Computed values

GeSiC (Imm2) by WC → conventional cell volume (12 atoms) 170.7 Å³
Ta4Ga2C (Fd-3m) by DFT-r2SCAN → conventional cell volume 1671 Å³, number of formula units Z 16
YAsS3 (Ama2) by r²SCAN+rVV10 → conventional cell volume (Z = 4) 537.4 Å³
ordered Sn0.8Ge0.1Si0.1 (I-4) by r²SCAN+SOC → conventional cell volume 643.8 Å³, number of atoms in the cell 20
fluorite-type PtAl2 (Fm-3m) by DFT-PBEsol → conventional cell volume (Z = 4) 205.0 Å³
DyFeNiSi2 (I-4m2) by DFT-r2SCAN → conventional cell volume 149.8 Å³, number of atoms in the cell 10, volume per atom 14.98 Å³
SrHfP2O8 (P-3) by DFT-PBEsol → conventional cell volume 166.5 Å³, number of atoms in the cell 12
ordered AlAs0.5Sb0.5 (P3m1) by PBE+D3 → conventional cell volume 210.1 Å³, number of atoms in the cell 8